First-principles data

UPTe (space group I4/mmm); LDA; unit-cell volume (Z = 4): 260.7 Å³
BiV6Sb3 (space group R3m); LDA; conventional cell volume (hexagonal axes, Z = 3): 517.7 Å³
FeMnRbF6 (space group F-43m); r2SCAN+U; conventional cell volume (36 atoms): 538.2 Å³
MoTiS2Se2 (space group Pm); PBE+D3(BJ); cell volume V: 111.9 Å³; number of formula units Z: 1
Sr2Fe3O6Se (space group I-42m); HSE06; volume of the unit cell (Z = 4): 946.6 Å³; volume per atom: 19.72 Å³
FeScC2 (space group P4/nmm); WC; unit cell volume (Z = 2): 79.73 Å³
Sn2MgO3 (space group C2/m); PBE+D3(BJ); cell volume V: 414.0 Å³; number of formula units Z: 4
Co6H (space group R-3m); r2SCAN; volume of the unit cell (hexagonal axes): 199.7 Å³; number of atoms in the cell: 21; volume per atom: 9.510 Å³
Ba2Mg6Ge3 (space group P-62m); LAK; cell volume: 294.6 Å³; number of formula units Z: 1; volume per atom: 26.78 Å³
Pd4HfMg2Sc (space group R-3m); r2SCAN; volume of the conventional unit cell (hexagonal axes, 24 atoms): 406.6 Å³; volume per atom: 16.94 Å³
zincblende SiGe (space group F-43m); MS2; volume of the conventional unit cell: 169.8 Å³; number of formula units Z: 4; volume per atom: 21.23 Å³
cubic perovskite GaLaO3; HSE06+D3; unit cell volume: 57.50 Å³; number of atoms in the cell: 5; volume per atom: 11.50 Å³